Q: What does r2SCAN meta-GGA give for Na5Pr4Ge4O16F [I-4]?
A: The electron band mass is 0.48 m₀.

Q: What does r2SCAN meta-GGA give for HfZrFeSi2 [C2/m] (remark: metallic, and in good metals electrons carry most of the heat)?
A: The Pugh's ductility index (B/G) is 1.47, the speed of longitudinal sound waves is 5.98 km s⁻¹, the transverse speed of sound is 3.57 km s⁻¹, the average sound speed v<sub>avg</sub> is 3.95 km s⁻¹, the Debye temperature is 467 K and the theoretical minimum κ<sub>L</sub> is 1.2 W/(m·K).

Task: estimate the r2SCAN+U result for h-YbMnO<sub>3</sub>.
Answer: DOS effective mass m<sub>d</sub>* of the conduction band 12 m₀, effective density of states for electrons at T = 300 K 9.8e+20 cm⁻³, CB1–CB2 separation within the CBM spin channel 0.00 eV, spin splitting between the conduction band edges 0.51 eV, hole eff. mass 6.9 m₀ and hole DOS effective mass 9.0 m₀

Q: What does r2SCAN meta-GGA give for VZn15 [P-6m2]?
A: The ⟨q<sub>Bader</sub>⟩(V) is 0.78 e and the ⟨q<sub>Bader</sub>⟩(Zn) is -0.05 e.

Task: estimate the HSE06+SOC result for electrons in MgCd4S5 [R3m].
Answer: peak thermoelectric power factor per relaxation time at 300 K 1.8 ×10¹⁰ W/(m K² s), peak thermoelectric power factor per relaxation time at 600 K 4.8 ×10¹⁰ W/(m K² s) and peak thermoelectric power factor per relaxation time at 900 K 8.0 ×10¹⁰ W/(m K² s)

Task: estimate the r2SCAN meta-GGA result for TlCr<sub>3</sub>S<sub>5</sub> [No. 12].
Answer: root-mean-square displacement of Tl along one axis at 0 K 0.050 Å, root-mean-square displacement of Cr along one axis at 0 K 0.042 Å and root-mean-square displacement of S along one axis at 0 K 0.048 Å

Task: estimate the r2SCAN meta-GGA result for La8Rh2Ir3 [C2/m].
Answer: ⟨q<sub>Bader</sub>⟩(La) 1.19 e, ⟨q<sub>Bader</sub>⟩(Rh) -1.80 e and ⟨q<sub>Bader</sub>⟩(Ir) -1.98 e

Task: estimate the r2SCAN+rVV10 shifted to the HSE06 gap result for K<sub>2</sub>NiVS<sub>4</sub> [No. 70].
Answer: theoretical energy difference ΔE (absorption onset minus band gap) 0.15 eV, optical absorption edge at 10 μm⁻¹ (direct transitions only) 2.03 eV and ideal solar cell efficiency for a 0.5 μm thick absorber with direct absorption only 19.6 %

Q: What does RPA@r2SCAN give for InYAl<sub>2</sub>N<sub>4</sub> [No. 156] (remark: doubtful: it includes the strain energy of another functional's geometry)?
A: The heat of formation is -1.03 eV per atom.

Task: estimate the r2SCAN meta-GGA result for Ta<sub>3</sub>Sn [No. 123].
Answer: R(450 nm) 53 %, R(550 nm) 52 %, R(633 nm) 54 % and R(650 nm) 54 %

Q: What does r2SCAN+U give for FeOF [No. 31] (absolute temperature 300 K)?
A: The Λ<sub>median</sub> of heat-carrying phonons is 10 nm, the median phonon group velocity (heat-carrying modes) is 3.4 km s⁻¹ and the median lifetime of heat-carrying phonons is 3.1 ps.

Task: estimate the r2SCAN meta-GGA result for Zr4GeSi [I422] (-1.5% biaxial strain in the (100) plane).
Answer: wavenumber of the lowest-lying optical phonon at the Brillouin zone centre (negative if imaginary) 139.6 1/cm

Q: What does r2SCAN+SOC give for luzonite Cu<sub>3</sub>AsS<sub>4</sub> (remark: The undoped crystal's own electrons and holes change the coefficient by 10 μV/K or more up to 10²⁰ per cm³ at 300 K, up to 10²⁰ at 600 K and up to 10²¹ at 900 K, and the second set's often at heavier doping and lower temperature too. Those values hang on the overlap, and on giving electrons and holes the same relaxation time. r2SCAN can close a real gap. HSE06 gives these bands a gap of 0.72 eV)?
A: The ratio of a-axis electrical conductivity to relaxation time at 300 K without doping is 2.2 ×10¹⁸ per Ω m s, the ratio of a-axis electrical conductivity to relaxation time at 600 K without doping is 6.8 ×10¹⁸ per Ω m s, the ratio of a-axis electrical conductivity to relaxation time at 900 K without doping is 13 ×10¹⁸ per Ω m s, the conductivity-to-relaxation-time ratio (undoped, c direction, 300 K) is 2.0 ×10¹⁸ per Ω m s, the conductivity-to-relaxation-time ratio (undoped, c direction, 600 K) is 5.7 ×10¹⁸ per Ω m s and the conductivity-to-relaxation-time ratio (undoped, c direction, 900 K) is 10 ×10¹⁸ per Ω m s.

Q: What does r2SCAN meta-GGA give for Hf<sub>2</sub>TiVN<sub>2</sub> [No. 6]?
A: The unit-cell edge length a is 4.953 Å, the b is 3.074 Å, the c is 5.236 Å, the density ρ is 10.08 g cm⁻³, the avg. NN distance r<sub>NN</sub> is 2.099 Å and the lattice angle β of the conventional cell is 91.40 deg.

Task: estimate the r2SCAN meta-GGA result for CrRhIr3 [Cm].
Answer: total magnetic moment per atom 0.02 μB per atom

Q: What does r2SCAN shifted to the HSE06 gap give for Fr<sub>3</sub>LaF<sub>6</sub> [No. 12]?
A: The optical absorption edge at 1 μm⁻¹ (direct transitions only) is 7.67 eV, the theoretical energy difference ΔE (absorption onset minus band gap) is 0.61 eV, the optical absorption edge at 10 μm⁻¹ (direct transitions only) is 8.80 eV, the coefficient of direct absorption for 589 nm light is 0.00 per μm and the ideal solar cell efficiency for a 0.5 μm thick absorber with direct absorption only is 0.0 %.